Calculations on Zn2NCl [P3m1] with LDA yield a conventional cell volume (4 atoms) of 62.56 Å³. Calculations on As2Te5 [Fdd2] with PET-MAD-S 1.6 (machine-learned potential) yield a conventional cell volume of 2393 Å³ and a number of atoms in the cell of 56. With MACE-MPA-0 (machine-learned potential), we obtain for Zr4S5Se3 [Cm] a conventional cell volume (24 atoms) of 613.0 Å³ and a volume per atom of 25.54 Å³. With r2SCAN, we obtain for Rh2CrGa [P4/mmm] a conventional cell volume (Z = 1) of 54.68 Å³ and a volume per atom of 13.67 Å³. Calculations on CsScCl3 [P6_3/mmc] with r²SCAN+rVV10 yield a conventional cell volume (20 atoms) of 551.6 Å³. With PBEsol, we obtain for UTcC2 [Pnma] a conventional cell volume of 189.1 Å³ and a number of atoms in the cell of 16. With PET-MAD-S 1.6 (machine-learned potential), we obtain for Ga5As2Bi3 [I-4m2] a conventional cell volume (Z = 2) of 563.1 Å³. Calculations on In3GaAsBi3 [R3m] with PET-OMat-S (machine-learned potential) yield a conventional cell volume (hexagonal axes, 24 atoms) of 862.8 Å³. Calculations on ScIr3B2 [P6/mmm] with PBEsol yield a conventional cell volume (6 atoms) of 76.39 Å³ and a volume per atom of 12.73 Å³. With SevenNet-0 (machine-learned potential), we obtain for Hf2ZrSiO8 [Amm2] a conventional cell volume of 272.9 Å³ and a number of formula units Z of 2. Calculations on L12 LuAl3 [Pm-3m] with PBEsol yield a conventional cell volume of 71.25 Å³ and a number of atoms in the cell of 4. Calculations on wurtzite ZnO with revPBE+D3(BJ) yield a conventional cell volume of 48.48 Å³ and a number of formula units Z of 2. With PBE, we obtain for IrTeSe [Cm] a conventional cell volume of 400.6 Å³ and a number of formula units Z of 6. Calculations on Ba2CaO3 [Immm] with r²SCAN+D4 yield a conventional cell volume (Z = 2) of 222.8 Å³. Calculations on Co2Cu4AgNi [Pmm2] with EAM (force field) yield a conventional cell volume of 99.26 Å³ and a number of atoms in the cell of 8. With LDA, we obtain for In2GaSb3 [I-4m2] a conventional cell volume (Z = 2) of 375.4 Å³. With WC, we obtain for Pd3Al [I4/mcm] a conventional cell volume of 231.5 Å³ and a number of atoms in the cell of 16. With vdW-DF3-opt1, we obtain for Cs2NaSbSe4 [I-42m] a conventional cell volume (16 atoms) of 538.7 Å³. With LDA, we obtain for PbCdSe2 [P-6m2] a conventional cell volume of 254.8 Å³, a number of formula units Z of 2 and a volume per atom of 31.85 Å³. Calculations on wurtzite InN [P6_3mc] with MS2 yield a conventional cell volume of 62.04 Å³ and a number of formula units Z of 2. With r2SCAN, we obtain for La3Ni2Ge3 [Cmcm] a conventional cell volume of 725.1 Å³ and a number of atoms in the cell of 32. With PET-OMat-S (machine-learned potential), we obtain for HfSnO4 [I41/amd] a conventional cell volume of 317.7 Å³, a number of formula units Z of 4 and a volume per atom of 13.24 Å³. Calculations on LaHgPO [P4/nmm] with MACE-MPA-0 (machine-learned potential) yield a conventional cell volume (8 atoms) of 159.6 Å³ and a volume per atom of 19.96 Å³. With r2SCAN, we obtain for LaMg4Zn8 [I4/mmm] a conventional cell volume (Z = 2) of 456.3 Å³.